First-principles data

| Formula | Space group | System | Method | Remark | Result | measured |
|---|---|---|---|---|---|---|
| PdKS6Br | P312 | - | PBEsol | - | lowest optical phonon at the zone centre (negative if imaginary) -286.3 cm⁻¹ | - |
| Ge5SSeTe3 | Cm | - | HISS+SOC | - | calculated band gap 0.6 eV | - |
| TaMnFeSi | F-43m | - | HSE06 | - | calculated least direct gap 1.74 eV; calculated band gap with spin-orbit coupling 1.20 eV; calculated least direct gap with spin-orbit coupling 1.57 eV | - |
| Ta-Au-Cu compound TaAu2Cu | P4/mmm | - | AM05 | - | density of states within about 0.2 eV of the Fermi level 0.496 states/eV per atom; mean Fermi velocity 6.813 10⁵ m/s | - |
| lanthanum cobalt germanide La3Co2Ge4 | C2/m | - | r2SCAN | - | field gradient Vzz (Co) -4.02 ×10²¹ V/m²; field gradient's asymmetry (Co) 0.97; quadrupole coupling size (Co) 40.8 MHz; highest NQR line (Co) 7.86 MHz | - |
| MgScTa | P3m1 | - | HSE06 | - | elastic Debye temperature 308.5 K | - |
| Fe2ScGeC | Cmcm | - | r2SCAN | - | net magnetic moment 0.0 μB/atom | - |
| Cr2B (dichromium boride) | I4/mcm | uniaxial [001] strain of +2%, laterally clamped | SevenNet-0 (machine-learned potential) | - | energy relative to the unstrained cell 4.544 meV/atom; uniaxial stress, positive in tension 7.473 GPa | - |
| Ta2Ba2TeO10 | Pbca | - | r2SCAN | - | hole mass (along a) 4.7 m_e; hole mass (along b) 9.4 m_e; hole mass (along c) 14 m_e | - |
| Mo-Ru-Au compound MoRuAu | I4mm | - | LDA | - | density of states within about 0.2 eV of the Fermi level 0.884 states/eV per atom; mean Fermi velocity 2.404 10⁵ m/s | - |
| Ag (metallic silver) | P-31m | - | r²SCAN+rVV10 | - | bulk modulus 96 GPa | Ag (Fm-3m): bulk modulus 103.6 GPa |
| Ta6CN2 | P-31m | - | PBEsol | - | net magnetic moment 0.0 μB/atom | - |
| MgBe2Se3 | Cc | - | r2SCAN | - | powder d 3.00 pm/V; largest d with pump and harmonic polarised alike 4.39 pm/V; Miller ratio 0.042 pm/V | - |
| Ti2PdN | P63/mmc | - | PET-MAD-S 1.6 (machine-learned potential) | - | lowest optical phonon at the zone centre (negative if imaginary) 59.67 cm⁻¹ | - |
| CsC4O3SF9 | P21 | - | r²SCAN and r²SCAN+rVV10 | signs depend on the cell's orientation | Pockels coefficient (r52) -0.03 pm/V; Pockels coefficient (r22) 0.03 pm/V | - |
| iridium silicide IrSi2 | C2/m | - | LDA | - | density of states within about 0.2 eV of the Fermi level 0.305 states/eV per atom | - |
| calcium lead hafnium oxide CaPb2Hf3O9 | Cmmm | at 1.5 GPa | r2SCAN | - | calculated band gap 3.5 eV | - |
| CaSi2O5 | P-1 | N on O's site, site 2i at 0.48 0.28 0.12 | r²SCAN with HSE06 band edges | - | transition level above valence band (0/-1) 2.02 eV; transition level below conduction band (0/-1) 4.92 eV | - |
| lanthanum platinum bromide La6PtBr10 | P-1 | - | r²SCAN+rVV10 | - | energy above hull 19 meV/atom; cohesive energy 4.71 eV/atom; density 5.40 g/cm³; formation energy with spin-orbit coupling -1.980 eV/atom | - |
| Ca6Al2N | C2/m | - | WC | doubtful: it includes the strain energy of another functional's geometry | formation energy -0.5 eV/atom | - |
| CaCN2 (calcium carbodiimide) | Pnma | (100) facet, N termination above C | r2SCAN | - | surface energy 0.5 J/m2 | - |
| Y-In-Al compound Y3In4Al2 | C2/m | - | PBEsol | doubtful | density of states within about 0.2 eV of the Fermi level 0.375 states/eV per atom | - |
| lanthanum tin sulfide La2SnS5 | Pbam | S-on-Sn antisite defect (SSn), in the growth regime where the defect forms most readily | r²SCAN with HSE06 band edges | further charges may be stable | formation energy with Fermi level at valence band top (charge 0) 2.10 eV | - |
| C16H10CdN6S2 | P-1 | - | r²SCAN+rVV10 | - | hole mass (at 12° from c) 7.3 m_e; hole mass (at 12° from the normal to the bc plane) 14 m_e | - |